Calculated properties

r2SCAN+rVV10 run on As3 O2 Sr6 (I4/mmm) finished: spectral extent of optical hyperbolicity = 0.15 eV, mean imaginary dielectric constant ε₂ due to interband transitions at wavelengths of 800 to 2500 nm = 4.6